First-principles data

According to r2SCAN+U, Sr2NiTaO6 (I4/m) (remark: the magnetic order is undecided) has a magnetic moment per formula unit of 0.00 μB.
At the r²SCAN level, Ti$_{4}$C$_{3}$N (Pm$\bar{3}$m, cubic) shows a total magnetic moment of 0.00 μB per formula unit.
According to r²SCAN, Nb$_{4}$MoTe$_{4}$ (I4/m, tetragonal) has a net magnetic moment of 0.00 μB per formula unit.
At the r2SCAN+rVV10 level, Cs2O (Fd-3m) shows a magnetic moment per formula unit of 0.00 μB.
According to r2SCAN+rVV10, GdOBr (R$\bar{3}$m, rhombohedral) has a M$_{tot}$ of 0.00 μB per formula unit.
According to HSE, MnNiSe$_{4}$ (C2/m, monoclinic) (remark: doubtful; another spin order may be lower) has a net magnetic moment per f.u. of 2.56 μ_B.
At the r²SCAN level, Cs$_{5}$Ge$_{2}$TeS$_{6}$ (P$\bar{1}$, triclinic) shows a total spin moment per formula unit of 0.00 μB.
According to r²SCAN, La$_{5}$Ni$_{2}$Au (I4/mcm, tetragonal) has a total spin moment of 1.31 μB/formula unit.
At the GGA-PBEsol level, TiTaCo$_{6}$ (P4/mmm, tetragonal) (remark: another spin order may be lower) shows a net magnetic moment per f.u. of 4.33 μ_B.
According to r²SCAN, ScHfMo$_{4}$ (F$\bar{4}$3m, cubic) has a total magnetic moment of 0.00 μB per formula unit.
At the r²SCAN level, VB$_{2}$ (I4$_{1}$/amd, tetragonal) shows a magnetic moment of 0.00 μB per formula unit.
At the r²SCAN level, AcPd$_{2}$In (Pnma, orthorhombic) shows a magnetic moment per formula unit of 0.00 μB.
At the GGA-PBEsol level, Pd$_{3}$Pt$_{2}$Ni$_{3}$ (R3m, rhombohedral) (remark: another spin order may be lower) shows a net magnetic moment per f.u. of 3.66 μ_B.
At the r²SCAN level, RhPdPt$_{4}$ (Fddd, orthorhombic) shows a net magnetic moment of 2.5 μB/formula unit.
At the r²SCAN level, Li$_{7}$O$_{2}$ (I4/mmm, tetragonal) (remark: the magnetic order is undecided) shows a total spin moment of 0.87 μB per formula unit.
According to SCAN+rVV10, NaTiSe$_{2}$ (I$\bar{4}$m2, tetragonal) (remark: another spin order may be lower) has a total magnetic moment per formula unit of 1.0 μB.
According to GGA-PBEsol, Cr$_{3}$Pt$_{2}$N$_{2}$ (P$\bar{3}$m1, trigonal) has a M$_{tot}$ of 0.00 μB per formula unit.
At the r²SCAN level, RaAg2Cu2(CN)6 (Immm) shows a total magnetic moment per formula unit of 0.00 μB.
According to r²SCAN, EuPdGe$_{3}$ (I4mm, tetragonal) (remark: other calculations of this phase find no net moment) has a net moment of 6.78 μB/formula unit.
According to r2SCAN0, Rb$_{3}$ReO$_{5}$ (P$\bar{1}$, triclinic) has a net moment per formula unit of 0.00 μB.
At the r²SCAN level, LiGaCl$_{4}$ (P2$_{1}$/c, monoclinic) shows a total magnetic moment of 0.00 μB/formula unit.
According to r²SCAN, AgCu2SbS4 (Pmn21) has a total spin moment per formula unit of 0.00 μB.
According to r2SCAN+rVV10, Ca$_{5}$In$_{2}$Sb$_{6}$ (Pbam, orthorhombic) has a magnetic moment of 0.00 μB/formula unit.
At the HSE level, ZrO$_{2}$ (P4$_{2}$/nmc, tetragonal) shows a magnetic moment of 0.00 μB/formula unit.